Computed values

r2SCAN+D3(BJ) predicts that a 2D slab of ordered In0.5Ga0.5Se in P-3m1 (N = 2 layers) has an E_vac − E_CBM of 4.2 eV.

Stillinger-Weber (force field) predicts that ordered ZnTe0.75Se0.25 in P-43m has a compression modulus of 64 GPa.

r2SCAN+rVV10 predicts that calcium lanthanum telluride (CaLa2Te4) in I-42d has a conduction-band density of states effective mass of 0.55 m0, a smallest principal value of the conduction-band effective mass tensor of 0.45 m0, a heaviest principal electron mass of 0.72 m0, an energy of the next band above the CBM at the same k-point, relative to the CBM of 0.11 eV, a hole DOS mass of 2.74 m0 and a smallest principal effective mass of holes of 0.53 m0.

r2SCAN+U gives Na3MoO4Cl in P4/nmm a net spin moment of 0.0 Bohr magnetons per atom.

r2SCAN+rVV10 predicts that RaZnSbP in P4/nmm has a solar absorptance α_s (flat surface) of 53 %, a −ε_1/ε_2 at 633 nm of 0.00 and a reflectance at 633 nm of 35 %.

PBEsol, harmonic gives TlI3 in R-3m (element: Tl) a minimum PBEsol ω_opt at Γ (< 0 if imaginary) of -20 cm⁻¹, a highest zone-centre vibrational frequency in PBEsol neglecting LO–TO splitting of 135 cm⁻¹, a min ω_ph(q) over cell-doubling q (PBEsol, < 0 if imaginary) of -17 cm⁻¹, a largest imaginary phonon frequency from PBEsol (shown as negative, 0 if none) of -20 cm⁻¹ and a maximum phonon frequency (PBEsol) of 167 cm⁻¹.

GGA-PBEsol gives dysprosium scandium sulfide (Dy3Sc2S6) in C2/m a formation energy of -2.1 eV atom⁻¹.

r2SCAN+rVV10 gives strontium lead selenide (Sr2PbSe3) in Immm a formation energy of -1.8 eV atom⁻¹.